TaNb3Co2Ni2 in Cm, 2 + 2 superlattice | HSE06 | enthalpy of formation: 0.06 eV/atom
Os<sub>2</sub>CoP<sub>6</sub> in P-1, no. 2 | r²SCAN | B<sub>0</sub>: 202 GPa
MgSrSi in Pnma, no. 62, P dopant on a Si site (P<sub>Si</sub>), defect formation energy minimized over growth conditions | r2SCAN with HSE06 band edges | E<sub>form</sub> (E<sub>F</sub> at midgap): 0.31 eV
marcasite-type FeSe2 in Pnnm, electrons | r2SCAN with spin–orbit coupling (remark: The undoped crystal's own electrons and holes change the coefficient by 10 μV/K or more up to 10¹⁸ per cm³ at 600 K and up to 10¹⁹ at 900 K, and the second set's often at heavier doping and lower temperature too. Those values hang on the gap, and on giving electrons and holes the same relaxation time. r2SCAN usually makes a gap too narrow) | (PF/τ)_max (300 K): 22 ×10¹⁰ W/(m K² s) | (PF/τ)_max (600 K): 74 ×10¹⁰ W/(m K² s) | (PF/τ)_max (900 K): 110 ×10¹⁰ W/(m K² s)
tetragonal AgCuIn2Te4 in I-42m | r²SCAN | average volume per atom: 32.1 Å³ per atom
InAu<sub>3</sub>Mg in Cm, no. 8 | r²SCAN | enthalpy of formation: -0.35 eV/atom
InSe in I4/mmm | HSE06 with spin–orbit coupling | smallest eigenvalue of the electron effective-mass tensor: 0.086 m0 | electron effective mass along the heaviest direction: 0.87 m0 | electron density-of-states effective mass: 0.69 m0 | effective density of states at the conduction band edge at 300 K: 1.4e+19 per cm³ | hole effective mass m<sub>p</sub>*: 0.22 m0 | effective mass of holes m<sub>h</sub> along the lowest-mass direction: 0.17 m0; vs measured: InSe (phase not stated): electron mass 0.143 m_e; InSe (γ, R3m): hole mass 0.17 m_e (along c, photoluminescence)
AuLaBaSi<sub>3</sub> in Fmmm, no. 69 | r²SCAN | optical dielectric constant (real part, 633 nm): 9.7 | dielectric loss factor ε″ at 633 nm wavelength: 18
MgSc<sub>3</sub>C in Pmmm, no. 47 | r²SCAN | net magnetization: 0.00 Bohr magnetons per atom
Y6BiAs3S2 in C2/m | r²SCAN | optical reflectivity R at 450 nm: 32 % | optical reflectivity R at 550 nm: 27 % | optical reflectivity R at 633 nm: 24 % | optical reflectivity R at 650 nm: 24 %
K3Ce3InSe8 in R-3m | r2SCAN+rVV10 | intraband plasma frequency: 0.11 eV | rms band velocity at the Fermi level: 0.10 ×10⁵ m/s | bulk resistivity × electron mean free path: 562 ×10⁻¹⁶ Ω m² | lowest free-carrier plasma energy: 0.01 eV | highest plasma frequency ω<sub>p</sub> in any direction: 0.13 eV | ρ<sub>0λ</sub> along the best axis: 383 ×10⁻¹⁶ Ω m²
BeNi<sub>20</sub>La<sub>15</sub>P<sub>20</sub>O<sub>10</sub> in I4/m, no. 87, nonmagnetic calculation | r²SCAN | crystallographic density D<sub>x</sub>: 6.23 g/cm³ | energy of cohesion: 5.48 eV/atom | density of states at the Fermi level: 0.37 per eV per atom
Li8Pb3 in R-3m, neutral Pb vacancy, site 6c at 0 0 0.45, Pb-rich | r²SCAN | unrelaxed formation energy E<sub>f</sub>: 1.80 eV
C16H11N4O3Re in P-1 | HSE06 | computed min. direct gap: 2.67 eV | computed band gap with SOC: 2.66 eV | computed smallest same-k valence-to-conduction gap with SOC: 2.66 eV
Al<sub>3</sub>CuHf<sub>3</sub>Si<sub>2</sub> in P-62m, no. 189 | r²SCAN | average volume per atom: 16.1 Å³ per atom
SrSiB<sub>2</sub>O<sub>6</sub> in R-3, no. 148 | r²SCAN | ΔE<sub>hull</sub>: 85 meV per atom | energy of cohesion: 6.48 eV/atom | crystallographic density D<sub>x</sub>: 3.81 g/cm³